Simulation summary

[DFT-LDA] Sc3 Se1 [Cmcm]: conventional cell volume = 315.3 Å³, number of formula units Z = 4, volume per atom = 19.70 Å³
[PET-MAD-S 1.6+D3(BJ) (machine-learned potential)] C₁₀H₁₀Cl₆IN₂P [C2/m]: conventional cell volume (Z = 2) = 885.9 Å³
[r2SCAN+D3(BJ)] Au1 Rb3 Sn4 [Pmmn]: conventional cell volume (16 atoms) = 615.5 Å³, volume per atom = 38.47 Å³
[r²SCAN] cubic lead hafnate: conventional cell volume = 70.55 Å³, number of formula units Z = 1
[r²SCAN] Y2BiO2 [I4/mmm]: conventional cell volume (Z = 2) = 201.8 Å³
[EAM (force field)] ZrTa [P-3m1] (remark: doubtful: it relaxed to a cell whose proportions differ from the given one's by over 8%): conventional cell volume = 82.31 Å³, number of formula units Z = 2
[r2SCAN+rVV10] Ba4 Se3 Te1 [Pmmm]: conventional cell volume = 303.0 Å³, number of formula units Z = 1
[GFN1-xTB (tight binding)] ZrS (zirconium monosulfide) [P4/nmm]: conventional cell volume = 80.27 Å³, number of atoms in the cell = 4
[rev-vdW-DF2] Al1 B5 N5 Sb1 [P6̄m2]: conventional cell volume (Z = 1) = 164.4 Å³
[DFT-LDA] Al1 In3 N1 Sb3 [R3m]: conventional cell volume (hexagonal axes) = 632.8 Å³, number of formula units Z = 3, volume per atom = 26.37 Å³
[AM05] NbP (niobium phosphide) [I4₁md]: conventional cell volume = 124.2 Å³, number of atoms in the cell = 8
[r²SCAN] CuZrO₃ (copper zirconate) [P2₁/m]: conventional cell volume (10 atoms) = 111.9 Å³
[PET-OMAD-S (machine-learned potential)] FeB-type titanium monosilicide [Pnma]: conventional cell volume (Z = 4) = 116.0 Å³, volume per atom = 14.51 Å³
[HSE] Mo5 Ta1 [Cmmm]: conventional cell volume (Z = 2) = 189.5 Å³
[GGA-PBEsol] Nb4 Se3 [R3̄m]: conventional cell volume (hexagonal axes, 21 atoms) = 375.7 Å³
[r2SCAN+rVV10] tetragonal bismuth oxychloride: conventional cell volume = 111.6 Å³, number of formula units Z = 2
[r²SCAN] Sn3Si5 [R3m]: conventional cell volume (hexagonal axes) = 608.1 Å³, number of atoms in the cell = 24
[r2SCAN+U] VW7(P2O7)8 [P-1]: conventional cell volume = 1035 Å³, number of formula units Z = 1
[HSE12s] Mo3 Ti1 [Immm]: conventional cell volume = 122.1 Å³, number of atoms in the cell = 8
[vdW-DF3-opt2] Al1 Ge1 Te1 [P3̄m1]: conventional cell volume (Z = 2) = 169.2 Å³, volume per atom = 28.20 Å³
[HSE03] Nb5 Zn1 [Cmmm]: conventional cell volume = 207.4 Å³, number of formula units Z = 2
[PET-OMat-S+D3(BJ) (machine-learned potential)] Cd1 Te4 Zn3 [Pmm2]: conventional cell volume = 237.5 Å³, number of formula units Z = 1
[r2SCAN+rVV10] ZrCl₃ (zirconium trichloride) [Cmcm]: conventional cell volume (16 atoms) = 382.1 Å³, volume per atom = 23.88 Å³
[GGA-PBE] As5 Mn5 Sr4 [Amm2]: conventional cell volume = 1295 Å³, number of atoms in the cell = 56
[r2SCAN+rVV10] Mo1 O2 Sn1 [C2/m]: conventional cell volume = 115.5 Å³, number of atoms in the cell = 8, volume per atom = 14.44 Å³
[PET-OMat-S (machine-learned potential)] Mg2SeS [P4/mmm]: conventional cell volume (4 atoms) = 77.53 Å³
[r2SCAN+U] Ag2 Co1 F6 Li1 [P1̄]: conventional cell volume = 130.9 Å³, number of atoms in the cell = 10
[r2SCAN+rVV10] Hf2 Nb1 Se2 Te4 [P3m1]: conventional cell volume = 248.1 Å³, number of atoms in the cell = 9, volume per atom = 27.57 Å³
[r²SCAN] PbTi2O5 [C2]: conventional cell volume (48 atoms) = 592.9 Å³, volume per atom = 12.35 Å³
[r²SCAN] Ca₂Fe₂O₅ (dicalcium ferrite) [Ima2]: conventional cell volume (36 atoms) = 443.9 Å³
[SevenNet-0 (machine-learned potential)] Pd1 Si2 [I4/mcm]: conventional cell volume = 179.3 Å³, number of atoms in the cell = 12
[HSE] Ag1 La1 Sn1 [P6₃mc]: conventional cell volume (6 atoms) = 160.3 Å³